r²SCAN+rVV10 shifted to the HSE06 gap run on Se₄SiSr₂ [P2₁/m, #11] finished: real part of the refractive index for E ∥ b at 589 nm = 2.41, refractive index n at 589 nm for polarisation normal to (100) = 2.41, refractive index along the c axis at 589 nm = 2.45
r2SCAN run on Mg₄Zr₅ [I4/mmm, #139], neutral missing zirconium atom (v_Zr) (next to 6 Mg and 6 Zr), 27-atom cell, Zr-rich finished: ΔE_f = 1.72 eV
r2SCAN run on Au₅Si₃Sr₂ [Ibam, #72] finished: electric field gradient (EFG) V_zz at strontium nuclei = 0.91 ×10²¹ V/m², strontium electric field gradient (EFG) asymmetry parameter = 0.76, Sr quadrupolar coupling constant C_Q (absolute value) = 6.74 MHz, position of the highest-frequency peak in the strontium NQR spectrum = 1.07 MHz
SevenNet-l3i5 (machine-learned potential) run on NbPtTa [Fmmm, #69] (remark: doubtful: it relaxed to a cell whose proportions differ from the given one's by over 8%) finished: heat of formation = -0.40 eV/atom
r2SCAN run on Na2Mo4O13 [P-1] finished: distance to the convex hull = 5 meV atom⁻¹, energy of cohesion = 5.39 eV/atom, density ρ = 4.03 g/cm^3
PET-OMAD-S (machine-learned potential) run on Sn3Si2C [Cm] finished: highest Gamma-point phonon wavenumber of the calculated cell = 763.3 cm^-1
HSE06 run on CaAu2Sn [Fm-3m] finished: theoretical band gap = 0.00 eV
r²SCAN+rVV10 run on As₂BaPt [P2/m, #10] finished: absorptive part of the interband relative permittivity at 0.5 eV = 2.1, absorptive part of the interband relative permittivity at 0.75 eV = 2.8, absorptive part of the interband relative permittivity at 1 eV = 3.9, absorptive part of the interband relative permittivity at 1.25 eV = 6.7, absorptive part of the interband relative permittivity at 1.5 eV = 12, absorptive part of the interband relative permittivity at 2 eV = 16
r²SCAN+rVV10 run on ordered Cd₀.₅Zn₀.₅Te [P3m1, #156] finished: average Bader charge of Cd = 0.59 e, average Bader charge of Zn = 0.62 e, average Bader charge of Te = -0.60 e
r2SCAN run on dichromium carbide (Cr₂C) [R3̄m, #166] finished: distance to the convex hull = 71 meV atom⁻¹, energy of cohesion = 4.80 eV/atom, density ρ = 5.87 g/cm^3
BEEF-vdW run on AgCuSb (100) surface [I4/mmm, #139], 8.3 Å film finished: work function φ = 4.54 eV
r2SCAN run on CuMg₂Pt [P4/mmm, #123] finished: Pt 5d orbital occupancy per atom = 9.4, E_F-referenced center of mass of the occupied Pt 5d partial DOS = -3.49 eV, Cu 3d orbital occupancy per atom = 9.9, E_F-referenced center of mass of the occupied Cu 3d partial DOS = -3.13 eV